{"compound": "Cu₂Fe₃PdO₈", "space_group": "#166", "method": "r2SCAN", "mean atomic spin moment of iron including its induced spin density [μ_B]": 4.65}
{"compound": "Na₂MoBr₆", "space_group": "#148", "method": "r2SCAN+U+rVV10", "mean atomic spin moment of molybdenum including its induced spin density [μ_B]": 2}
{"compound": "KNiP₃O₉", "space_group": "#146", "method": "r2SCAN+U", "mean atomic spin moment of nickel including its induced spin density [μ_B]": 2}
{"compound": "LiTlMnI₄", "space_group": "#82", "method": "r2SCAN+U+rVV10", "mean atomic spin moment of manganese including its induced spin density [μ_B]": 5}